First-principles data

La3GeSb (Cmcm, No. 63) | r2SCAN+rVV10 | average Bader volume per La atom 27.7 Å3 | average Bader volume per Ge atom 34.5 Å3 | average Bader volume per Sb atom 43.6 Å3
Yb2(C3H2O6)3·6H2O (R32) | r2SCAN+rVV10 | average Bader volume per Yb atom 11.4 Å3 | average Bader volume per H atom 1.6 Å3 | average Bader volume per C atom 4.7 Å3 | average Bader volume per O atom 15.5 Å3
Hf2IrAu3 (P4mm, No. 99) | DFT-r2SCAN | average Bader volume per Hf atom 12.5 Å3 | average Bader volume per Ir atom 20.8 Å3 | average Bader volume per Au atom 20.5 Å3
ZnAl2SeS3 (P1, No. 1) | DFT-r2SCAN | average Bader volume per Zn atom 13.6 Å3 | average Bader volume per Al atom 5.5 Å3 | average Bader volume per Se atom 34.2 Å3 | average Bader volume per S atom 31.1 Å3
CuAuTe2 (I-42d, No. 122) | r2SCAN+rVV10 | average Bader volume per Cu atom 16.2 Å3 | average Bader volume per Au atom 27.3 Å3 | average Bader volume per Te atom 31.7 Å3
YRh6As4 (P-6m2, No. 187) | DFT-r2SCAN | average Bader volume per Y atom 14.4 Å3 | average Bader volume per Rh atom 16.0 Å3 | average Bader volume per As atom 15.2 Å3
La3Ru2Cu2Ge4 (Immm, No. 71) | DFT-r2SCAN | average Bader volume per La atom 22.3 Å3 | average Bader volume per Ru atom 18.6 Å3 | average Bader volume per Cu atom 18.9 Å3 | average Bader volume per Ge atom 20.9 Å3
Zn3V2O8 (C2/c) | DFT-r2SCAN | average Bader volume per Zn atom 10.2 Å3 | average Bader volume per V atom 7.4 Å3 | average Bader volume per O atom 14.2 Å3